Calculated properties

Crystal	Symmetry	Case	experimental value	Functional	Remark	Result
GaLa$_2$N$_3$	C2/c, no. 15	-	-	DFT (r2SCAN)	-	computed band gap 2.1 eV
ZnAuLa	P6$_3$/mmc, no. 194	-	-	DFT (r2SCAN)	-	interband ε2 (0.5 eV) 69; interband ε2 (0.75 eV) 61; interband ε2 (1 eV) 41; interband ε2 (1.25 eV) 31; interband ε2 (1.5 eV) 20; interband ε2 (2 eV) 10
Cs2S3	Cmc21	-	-	r2SCAN+rVV10	-	bulk modulus 16 GPa
Fe$_4$SrBaO$_8$	Cmc2$_1$, no. 36	-	-	r2SCAN+U	-	energy of formation -2.2 eV/atom
(10-1) AgLi$_2$F$_5$ surface	C2/c, no. 15	-	-	DFT (r2SCAN)	perhaps lowered by a distortion	surface energy 0.3 J/m2
PtP2S6	R3	at 600 K	-	r2SCAN+rVV10	-	median free path (heat carriers) 59 nm; median speed (heat carriers) 3.1 km/s; median lifetime (heat carriers) 17 ps
AlY$_3$N	Pm-3m, no. 221	-	-	DFT (r2SCAN)	-	volume 22 Å³/atom
AlRb$_3$F$_7$	P4/mbm, no. 127	-	-	DFT (r2SCAN)	-	electrons per atom (filled shells, Rb 4p) 6.0; band centre from the Fermi level (filled shells, Rb 4p) -6.72 eV; electrons per atom (filled shells, Al 3p) 0.5; band centre from the Fermi level (filled shells, Al 3p) -2.72 eV; electrons per atom (filled shells, F 2p) 5.7; band centre from the Fermi level (filled shells, F 2p) -1.27 eV
Ni$_9$CoSb$_2$	P4/mmm, no. 123	Mössbauer signal from 121Sb nuclei	-	DFT (r2SCAN)	-	isomer shift against InSb (Sb) 2.95 mm/s; quadrupole coupling (Sb) -0.99 mm/s; field gradient Vzz (Sb) 2.26 ×10²¹ V/m²; field gradient's asymmetry (Sb) 0.00
Sc$_4$Sb$_3$	C2/m, no. 12	-	-	DFT (r2SCAN)	-	mean field temperature 243 K
K2TcFCl5	I4mm	-	-	WC	-	density of states within about 0.2 eV of the Fermi level 1.344 states/eV per atom
PdYb$_2$Ge$_6$	Amm2, no. 38	-	-	DFT (r2SCAN)	-	permittivity at 633 nm (ε1) -5.8; permittivity at 633 nm (ε2) 18
Ba3MnGe2O8	P-3m1	-	-	r2SCAN+U	-	energy of formation -2.6 eV/atom
B19 PdTi	Pmma, no. 51	(100) plane strained biaxially by +1.2%	-	HSE12	-	density of states within about 0.2 eV of the Fermi level 0.668 states/eV per atom; mean Fermi velocity 4.153 10⁵ m/s; energy relative to the unstrained cell 3.308 meV/atom; mean in-plane stress, positive in tension 2.752 GPa
hcp Ni	-	-	Ni (fcc, Fm-3m): saturation moment per atom = 0.61 μB (298 K)	DFT (PBEsol)	-	net moment 0.6 μB/atom
rutile-type ZrO$_2$	-	-	ZrO2 (fluorite, Fm-3m): thermal conductivity = 2.1 W/(m K); ZrO2 (phase not stated): thermal conductivity = 1.98 W/(m K) (ceramic)	DFT (r2SCAN)	-	lowest optical phonon at the zone centre (negative if imaginary) 119.8 cm⁻¹; mean lattice thermal conductivity at 300 K 18.75 W/(m K); lattice thermal conductivity across the c axis at 300 K 16.90 W/(m K); lattice thermal conductivity along the c axis at 300 K 22.46 W/(m K); mean lattice thermal conductivity at 300 K with a single isotope of each element 19.03 W/(m K)
UBaS$_3$	Imma, no. 74	-	-	r2SCAN+rVV10 shifted to the HSE06 gap	-	refractive index at long wavelengths 2.40; electronic permittivity 5.78; birefringence at long wavelengths 0.040; birefringence at 589 nm 0.119; onset of direct absorption at 1 per μm 2.31 eV
Cu$_2$La$_4$O	I4/mmm, no. 139	-	-	DFT (r2SCAN)	-	volume 26 Å³/atom
Co2ScSnO6	R3	-	-	r2SCAN+U	-	bulk over shear modulus 2.27; longitudinal sound speed 7.10 km/s; transverse sound speed 3.74 km/s; mean sound speed 4.18 km/s; Debye temperature 564 K; minimum lattice thermal conductivity 1.7 W/(m K)
Al$_4$BeCu$_{22}$	F-43m, no. 216	-	-	DFT (r2SCAN)	-	computed band gap 0.0 eV
SrSnO2	Pmmn	-	-	hybrid DFT (HSE06)	-	computed band gap 1.8 eV
Ca$_2$B$_5$	C2/c, no. 15	-	-	DFT (r2SCAN)	-	energy of formation -0.4 eV/atom
AlInSb$_2$	I-42d, no. 122	temperature: 600, bands: hse06, carriers: holes, doping: 19	-	perturbation theory (r2SCAN)	-	electronic permittivity, as AMSET was given it 12.0
Cr$_8$Mo	I4/mmm, no. 139	-	-	DFT (r2SCAN)	-	states at the Fermi level per eV per atom of its element (Mo 4d) 0.20; states at the Fermi level per eV per atom of its element (Cr 3d) 0.11